DFT results

| formula | space group | method | result |
|---|---|---|---|
| Si2CGe | No. 26 | DFT (r2SCAN) | DOS within ~0.2 eV of EF 0.063 states/eV per atom |
| AmB4O7 | No. 31 | DFT (r2SCAN) | VBM offset between the two spin channels 5.02 eV; energy of the other spin channel's band edge above the conduction band minimum 0.91 eV |